First-principles data

Task: estimate the DFT (r2SCAN) result for WReS4 (No. 187) (remark: another spin order may be lower).
Answer: total spin moment per formula unit 0.93 μB

Q: What does EV93 give for RbNdS2 (No. 166) (remark: other calculations of this phase find no net moment)?
A: The total magnetization is 3.00 μB per formula unit.

Task: estimate the r2SCAN+U result for Ni5MnO6 (No. 164).
Answer: magnetic moment 0.00 μB/formula unit

Task: estimate the RPBE result for β-sodium ferrite (remark: in its own antiferromagnetic order).
Answer: net magnetic moment 0.00 μB/formula unit

Q: What does r2SCAN+rVV10 give for NaLa2Sb3SeI (No. 12)?
A: The total magnetic moment is 0.00 μB per formula unit.

Q: What does DFT (r2SCAN) give for Re2TcB (No. 63)?
A: The total spin moment is 0.00 μB/formula unit.

Task: estimate the DFT (r2SCAN) result for Ba2AgTeO6 (No. 139).
Answer: net moment 0.00 μB/formula unit

Task: estimate the DFT (r2SCAN) result for MgZn2BeTe4 (Pc).
Answer: net magnetic moment 0.00 μB/formula unit

Task: estimate the DFT (r2SCAN) result for Ba2CuPoO6 (No. 225).
Answer: net magnetic moment 1.09 μB/formula unit

Task: estimate the PBEsol+SOC result for FeIrPtGa (F-43m) (remark: another spin order may be lower).
Answer: total spin moment 3.45 μB/formula unit

Task: estimate the DFT (r2SCAN) result for SrCrF6 (No. 166) (remark: another spin order may be lower).
Answer: total magnetic moment per formula unit 2.0 μB

Task: estimate the DFT-PBEsol result for Mn3Fe3PdNi (No. 12) (remark: another spin order may be lower).
Answer: net magnetic moment 16.39 μB per formula unit

Task: estimate the DFT (r2SCAN) result for Nb5Co3 (No. 123).
Answer: magnetic moment 5.2 μB per formula unit

Q: What does DFT (r2SCAN) give for ZrAg3Si (No. 63)?
A: The magnetic moment is 0.00 μB/formula unit.

Task: estimate the DFT (r2SCAN) result for NiPt (No. 123) (remark: the magnetic order is undecided).
Answer: magnetic moment 1.2 μB/formula unit

Task: estimate the rev-vdW-DF2 result for GeAs3S6 (No. 146).
Answer: total magnetic moment 0.00 μB per formula unit

Task: estimate the mBEEF result for HfZrRu2Co8 (No. 115) (remark: another spin order may be lower).
Answer: net magnetic moment 14.67 μB/formula unit

Q: What does EV93 give for AuCo4NiSn2 (No. 38) (remark: another spin order may be lower)?
A: The magnetic moment is 4.21 μB/formula unit.

Q: What does r2SCAN+rVV10 give for In32GaBi31O (No. 6)?
A: The magnetic moment is 0.00 μB/formula unit.

Q: What does DFT (r2SCAN) give for Ba2CeZrO6 (No. 148)?
A: The magnetic moment is 0.00 μB per formula unit.

Task: estimate the r2SCANh result for Y8BiSc18N27 (No. 164).
Answer: net moment 0.00 μB/formula unit

Task: estimate the r2SCAN+rVV10 result for CuGeON (No. 26).
Answer: total spin moment 0.00 μB per formula unit

Task: estimate the DFT (r2SCAN) result for MgZnSi (P63mc).
Answer: magnetic moment per formula unit 0.00 μB

Task: estimate the DFT (r2SCAN) result for MnCu3 (No. 139).
Answer: net moment 4.1 μB/formula unit

Task: estimate the DFT-PBEsol result for Mn2VCo6Ge3 (No. 71) (remark: another spin order may be lower).
Answer: total spin moment per formula unit 13.00 μB

Q: What does DFT (r2SCAN) give for FeCr2SnO6 (No. 146) (remark: another spin order may be lower)?
A: The net magnetic moment is 2.0 μB/formula unit.

Task: estimate the hybrid DFT (HSE06) result for InAlTe2 (No. 140).
Answer: total spin moment 0.00 μB per formula unit

Q: What does r2SCAN+rVV10 give for Hf2MoO7 (No. 9)?
A: The net moment is 0.00 μB/formula unit.

Q: What does DFT (r2SCAN) give for Sc4MgB4ON2 (No. 164)?
A: The magnetic moment per formula unit is 0.00 μB.

Task: estimate the DFT (r2SCAN) result for ZrSb (No. 198).
Answer: magnetic moment per formula unit 0.00 μB

Q: What does DFT (r2SCAN) give for NiRu3 (No. 194)?
A: The net magnetic moment is 0.00 μB/formula unit.

Task: estimate the DFT (r2SCAN) result for Tl6WO12 (No. 148).
Answer: magnetic moment 0.00 μB/formula unit